Calculated properties

Within r2SCAN, RhKRb2F6 in Fm-3m, cubic is found to have a shear modulus of elasticity of 16.7 GPa, a tensile modulus of 44.4 GPa, a transverse contraction ratio of 0.33, a volumetric mass density of 4.02 g cm⁻³, a bulk modulus −V(∂P/∂V) of 42.6 GPa and a universal elastic anisotropy index of 4.6. As measured, RhKRb2F6 (Fm-3m) has a density of 4.01 g/cm³ (elpasolite, powder).
a (100)-oriented InTi surface in P4/mmm, tetragonal was studied in r2SCAN, where its workfunction equals 3.6 eV.
Within r²SCAN+U, Zn3Cu2O5 in I-4m2, tetragonal is found to have an atomic volume of 11 A^3/atom.
LiCoPdO4 in Imma was studied in r²SCAN+U, where its hull distance equals 0.0 meV atom⁻¹ and its volumetric mass density equals 5.62 g cm⁻³.